{"formula": "hexagonal Sc₃Cu₃SiGe₂", "sg": "P6̄2m", "xc": "r2SCAN", "DOS within ~0.2 eV of EF [states/eV per atom]": 0.161}
{"formula": "triclinic Ag₂AsSe₅", "sg": "P1", "xc": "r2SCAN+rVV10", "nearest-neighbour Se–Se distance [Å]": 2.32, "minimum As–Se interatomic distance [Å]": 2.35, "minimum Ag–Se interatomic distance [Å]": 2.55}
{"formula": "monoclinic MnZrSe₄", "sg": "C2/m", "xc": "r2SCAN+rVV10", "volume [Å³/atom]": 23.4}
{"formula": "orthorhombic YIrGa₂", "sg": "Cmcm", "xc": "r2SCAN", "wavelength of the dip in reflectivity [nm]": 690, "R at the reflectance dip [%]": 49}
{"formula": "rhombohedral Na₃Tl₃CrO₈", "sg": "R3̄m", "xc": "r2SCAN", "volume [Å³/atom]": 13.6}
{"formula": "GeSCl2", "sg": "Pnna", "xc": "r2SCAN+rVV10", "volume [Å³/atom]": 26.8}
{"formula": "monoclinic MgCu₂GeSe₃Te", "sg": "Cm", "case": "constrained to the MgCu₂SiSe₃Te lattice", "xc": "SevenNet-l3i5 (machine-learned potential)", "remark": "without LO-TO splitting", "top zone-centre optical mode [cm-1]": 285}
{"formula": "Li7O2I3", "sg": "I4/mmm", "xc": "WC", "heat of formation [eV per atom]": -1.66}